Sm2C2Te (C2/c, #15), (101) surface plane
functional: the study of adsorption in HSE06+D4 (starting from r2SCAN's structures)
adsorption energy of hydrogen from HSE06 with the D4 dispersion correction: -0.11 eV

CaZrN2 (R-3m, #166), (10-14) surface plane
functional: the study of adsorption in HSE06+D4 (starting from r2SCAN's structures)
remark: at this coverage
adsorption energy of hydrogen from HSE06 with the D4 dispersion correction: -0.03 eV

ScGe2 (Cmcm, #63), (111) surface plane
functional: the study of adsorption in HSE06+D4 (starting from r2SCAN's structures)
adsorption energy of hydrogen from HSE06 with the D4 dispersion correction: -0.01 eV
adsorption energy of sulfur from HSE06 with the D4 dispersion correction: -1.68 eV
HSE06-D4 adsorption energy of H relative to that of S: 1.68 eV

NiCuH (P4/mmm, #123), (001) surface plane
functional: the study of adsorption in HSE06+D4 (starting from r2SCAN's structures)
adsorption energy of hydrogen from HSE06 with the D4 dispersion correction: -0.41 eV